First-principles data

MoBr3 in Pmmn, No. 59 was studied in PET-OMat (a learned potential that was trained on PBE), at its own relaxed structure and not DFT's (remark: in space group P6_3/mcm), where its E_f equals -0.58 eV atom⁻¹. In the lab, MoBr3 (phase not stated) shows a formation enthalpy of -0.736 eV/atom (298 K). ordered Ba0.5Sr0.5Si2 in Pnma, No. 62 (temperature: 300 K) was studied in r²SCAN, where its κph equals 1.0 W m⁻¹ K⁻¹, its lattice contribution to thermal conductivity in the isotopically pure limit equals 1.0 W m⁻¹ K⁻¹, its phonon thermal conductivity κph in grains of size 100 nm equals 0.80 W m⁻¹ K⁻¹, its lattice thermal diffusivity αL equals 0.76 mm²/s, its constant-volume volumetric heat capacity ρc_v equals 1.33 MJ/(m³ K) and its heat-capacity-weighted anharmonic phonon linewidth as a percentage of frequency equals 3.2.